Simulation summary

## CaCdAsF (space group P4/nmm)
derived from HSE06 and from an estimate of the branch point (r²SCAN+rVV10) results
shifted height of the branch point above the valence-band top: -0.15 eV